Ga1 Ge1 K1 O4 in I-4, #82 / r²SCAN (remark: doubtful) / reciprocal of the direction-averaged inverse hole effective mass: 3.419 m_e
Ba1 Hf1 N2 O8 in P-3m1, #164 / AM05 (remark: doubtful) / reciprocal of the direction-averaged inverse hole effective mass: 2.301 m_e
Li2 Mg1 O4 Ti1 in I-4m2, #119 / r2SCAN+D3(BJ)-ATM (remark: doubtful) / reciprocal of the direction-averaged inverse hole effective mass: 1.465 m_e
AuScO2 in R-3m / PBEsol+U / reciprocal of the direction-averaged inverse hole effective mass: 0.351 m_e
Al1 Mn1 Sn1 in I4mm, #107 / GGA-PBEsol (remark: doubtful: the gap is so narrow that the bands may be inverted) / reciprocal of the direction-averaged inverse hole effective mass: 1.688 m_e
Ga2 Ge1 Te1 in I-42d, #122 / r²SCAN / reciprocal of the direction-averaged inverse hole effective mass: 0.099 m_e / maximum zone-centre phonon frequency ω_max of the modelled cell: 291.6 cm^-1
In2MoWN6 in R3 / mBEEF / reciprocal of the direction-averaged inverse hole effective mass: 0.909 m_e / median optical transition energy E_med: 4.185 eV
Ca2 Ge1 S3 in C2/c, #15 / rSCAN / reciprocal of the direction-averaged inverse hole effective mass: 0.795 m_e / median optical transition energy E_med: 5.137 eV